Calculated properties

gallium aluminum antimonide (GaAlSb2) (P3m1, no. 156) by PBE+D3(BJ) => cell volume 117.0 Å³, number of formula units Z 1, volume per atom 29.26 Å³
intermetallic TiIn2 (Cmmm, no. 65) by SevenNet-0 (machine-learned potential) => unit-cell volume (12 atoms) 249.4 Å³
lanthanum rhodium hydride (LaRhH) (Cmcm, no. 63) by r2SCAN+rVV10 => conventional cell volume (Z = 4) 210.1 Å³, volume per atom 17.51 Å³
Na2K2H3Cl (I4/mmm, no. 139) by MACE-MPA-0 (machine-learned potential) => volume of the unit cell (16 atoms) 361.7 Å³
Pb2SeTe (R-3m, no. 166) by AM05 => volume of the unit cell (hexagonal axes) 380.6 Å³, number of formula units Z 3
yttrium palladium silicide (YPd2Si2) (I4/mmm, no. 139) by LAK => unit cell volume 174.9 Å³, number of atoms in the cell 10
Sn2CGe (Cm, no. 8) by PET-OMat-S (machine-learned potential) => volume of the conventional unit cell (Z = 6) 538.9 Å³
Ti4Co7Ge6 (Im-3m) by DFT-r2SCAN => conventional cell volume 437.4 Å³, number of atoms in the cell 34
RhAl4 (R-3m) by BLYP => volume of the unit cell (hexagonal axes, 15 atoms) 251.5 Å³, volume per atom 16.77 Å³
HfSe2Cl2 (P-1, no. 2) by r2SCAN+D3(BJ) => cell volume (Z = 2) 252.0 Å³
copper manganese fluoride (CuMn2F6) (Pbcn, no. 60) by r2SCAN+U => unit-cell volume (36 atoms) 439.9 Å³
magnesium mercury beryllium telluride (MgHg2BeTe4) (P-4m2, no. 115) by DFT-PBEsol => conventional cell volume (8 atoms) 245.8 Å³